DFT results

PBEsol predicts that TaNbN2 (Imm2) has a unit cell volume of 85.14 Å³ and a number of formula units Z of 2.

HSE06 predicts that Rb3CoH6 (Fm-3m) has a volume of the conventional unit cell (40 atoms) of 622.6 Å³ and a volume per atom of 15.56 Å³.

HSE06 gives Cs4Sn3PbBr12 (I4/m) a unit cell volume of 1605 Å³ and a number of atoms in the cell of 40.

rVV10 predicts that orthorhombic chromium selenide bromide (Pmmn, orthorhombic) has a unit cell volume of 145.0 Å³ and a number of formula units Z of 2.

PET-OMat-S (machine-learned potential) gives cubic ytterbium monotelluride (Fm-3m, cubic) a cell volume V (8 atoms) of 221.8 Å³.

r2SCAN gives hexagonal ordered TiW<sub>0.5</sub>Mo<sub>0.5</sub>C<sub>2</sub> (P6<sub>3</sub>mc, hexagonal) a cell volume of 162.6 Å³, a number of atoms in the cell of 16 and a volume per atom of 10.16 Å³.

r2SCAN predicts that alpha-trimagnesium dibismuthide has a unit cell volume (5 atoms) of 138.9 Å³.

rVV10 gives monoclinic Zr<sub>3</sub>Se<sub>4</sub>Te<sub>2</sub> (C2/m, monoclinic) a cell volume of 505.6 Å³, a number of atoms in the cell of 18 and a volume per atom of 28.09 Å³.

PBEsol gives monoclinic chromium monophosphide (C2/c, monoclinic) a unit cell volume (8 atoms) of 91.79 Å³.

r2SCAN+rVV10 gives Rb4Pd3Br10 (I4/mmm) a unit cell volume (34 atoms) of 1010 Å³.

SevenNet-l3i5+D3(BJ) (machine-learned potential) predicts that Mg2HfZrO6 (P4/mmm) has a unit cell volume of 136.1 Å³, a number of formula units Z of 1 and a volume per atom of 13.61 Å³.

PBE predicts that hexagonal LaNiSnH<sub>2</sub> (P6<sub>3</sub>/mmc, hexagonal) has a unit-cell volume (10 atoms) of 149.3 Å³ and a volume per atom of 14.93 Å³.

r2SCAN+rVV10 gives tetragonal LiTl<sub>2</sub>BSe<sub>4</sub> (I-4, tetragonal) a volume of the unit cell (16 atoms) of 380.6 Å³.

r2SCAN predicts that rhombohedral NbZrCN (R3m, rhombohedral) has a unit cell volume (hexagonal axes) of 140.9 Å³ and a number of atoms in the cell of 12.

r2SCAN predicts that hexagonal BaSr<sub>4</sub>InAl<sub>5</sub> (P-6m2, hexagonal) has a conventional cell volume (Z = 1) of 332.0 Å³ and a volume per atom of 30.18 Å³.

rev-vdW-DF2 gives InSc3N3Sb (P3m1) a volume of the conventional unit cell (8 atoms) of 151.3 Å³ and a volume per atom of 18.91 Å³.